First-principles data

ZnSnGe2O6 [C2/c], at 300 K by r2SCAN meta-GGA → median free path (heat carriers) 1.7 nm, median speed (heat carriers) 1.8 km/s, median lifetime (heat carriers) 1.0 ps
Ce₅Sn₃ [#140] by r2SCAN meta-GGA → sizes of spin moments (with spin-orbit coupling, Ce) 1.34 μB, net spin moment (with spin-orbit coupling) 8.78 μB per formula unit
Li₁₄Tc₂N₉ [#147] by r2SCAN meta-GGA → site moments (Tc) 0.21 μB
ordered In₀.₆Ga₀.₄P₀.₄Sb₀.₆ [#5] by GW (G0W0 from HSE06) → calculated smallest direct gap 0.984 eV
rhombohedral Y₂Ni₇ by r2SCAN meta-GGA → energy above hull 0.0 meV/atom, cohesive energy 4.87 eV/atom, density 7.86 g/cm³
Ti₃Se₄ [#12] by r2SCAN meta-GGA → electrons per atom (filled shells, Ti 3d) 2.8, band centre from the Fermi level (filled shells, Ti 3d) -2.49 eV, electrons per atom (filled shells, Se 4p) 4.6, band centre from the Fermi level (filled shells, Se 4p) -4.04 eV
ordered GaTe₀.₂₅Se₀.₂₅S₀.₅ [#8], +1% biaxial strain in the (100) plane by PET-OMAD-S+D3(BJ) (machine-learned potential) → lowest optical phonon at the zone centre (negative if imaginary) 54.14 cm⁻¹
Ti₄AlC₂O [#187], on the lattice of Ti4GaC2O by HISS → calculated band gap 0.00 eV
ZrTi₂Rh [#123] by r2SCAN meta-GGA → elastic constant (C11) 175 GPa, elastic constant (C12) 142 GPa, elastic constant (C13) 101 GPa, elastic constant (C33) 177 GPa, elastic constant (C44) 75.3 GPa, elastic constant (C66) 45.0 GPa
InIBr [#5] by r²SCAN+rVV10 shifted to the HSE06 gap → refractive index at long wavelengths 2.12, electronic permittivity 4.51, refractive index at 589 nm 2.25, birefringence at long wavelengths 0.034, birefringence at 589 nm 0.035, Abbe number 11
Sr₃Al₃Ge₂SbO₁₄ [#150], substitutional Mg impurity at the Al site, in the growth that favours it most by r²SCAN with HSE06 band edges (remark: further charges may be stable) → formation energy with Fermi level at valence band top (charge 0) 1.53 eV, formation energy with Fermi level at valence band top (charge -1) 3.31 eV
KBaInBr₆ [#163] by r²SCAN+rVV10 → field gradient Vzz (Br) 24.0 ×10²¹ V/m², field gradient's asymmetry (Br) 0.36, quadrupole coupling size (Br) 179 MHz, highest NQR line (Br) 91.5 MHz
La₆Pt₄Sn [#63] by r2SCAN meta-GGA → formation energy -1.10 eV per atom
CsCdSbCl₆ [#149] by PET-OMat-S (machine-learned potential) (remark: without LO-TO splitting) → highest zone-center phonon 239 cm⁻¹
NiCo₂Te₄ [#12] by r2SCAN meta-GGA → electrons per atom (filled shells, Ni 3d) 8.9, band centre from the Fermi level (filled shells, Ni 3d) -2.10 eV, electrons per atom (filled shells, Co 3d) 8.0, band centre from the Fermi level (filled shells, Co 3d) -1.76 eV, electrons per atom (filled shells, Te 5s) 1.8, band centre from the Fermi level (filled shells, Te 5s) -12.07 eV
Ni₁₀SnP₃ [#164], Sn-119 Moessbauer spectrometry by r2SCAN meta-GGA → mean isomer shift against CaSnO3 or SnO2 1.44 mm/s